compound, symmetry, theory, result
NbPI, P-6m2, PBE+D3(BJ), unit cell volume (6 atoms) 128.7 Å³
GaInN2, P3m1, GGA-PBEsol, unit cell volume 53.68 Å³; number of atoms in the cell 4
Sr4In5La, P4/mmm, SOGGA, unit cell volume (10 atoms) 312.4 Å³; volume per atom 31.24 Å³
ScCuSTe, Pmm2, rSCAN, cell volume 86.62 Å³; number of formula units Z 1
La3B2C2O2, C2/m, MACE-MPA-0 (machine-learned potential), volume of the conventional unit cell 272.0 Å³; number of formula units Z 2; volume per atom 15.11 Å³
Cs2CdS2, Ibam, DFT-LDA, unit cell volume 652.2 Å³; number of formula units Z 4
W2S, C2/m, GGA-PBEsol, cell volume (24 atoms) 394.0 Å³
TiAg7Cd3Al3B4, P3m1, r²SCAN, unit cell volume 266.4 Å³; number of atoms in the cell 18
Ti7Cu3Al4, P4mm, MACE-MPA-0 (machine-learned potential), unit cell volume 216.0 Å³; number of atoms in the cell 14; volume per atom 15.43 Å³
LiYSe2, R-3m, r²SCAN+rVV10, unit-cell volume (hexagonal axes) 274.2 Å³; number of atoms in the cell 12
Hf3Zr3CoBi2, P-62m, r²SCAN, unit cell volume (9 atoms) 194.3 Å³
zincblende CdSe, -, r²SCAN+D4, cell volume V (Z = 4) 228.7 Å³; volume per atom 28.59 Å³
TiIrGa5, P4/mmm, r²SCAN, unit cell volume 113.1 Å³; number of formula units Z 1
CsSbCl4, C2/m, r²SCAN+rVV10, unit-cell volume (Z = 4) 726.5 Å³; volume per atom 30.27 Å³
Ni4Mn3SnO12, Im-3, PBE+U, conventional cell volume (Z = 2) 401.6 Å³
Bi2MgRhO6, P21/c, r²SCAN, cell volume 244.4 Å³; number of atoms in the cell 20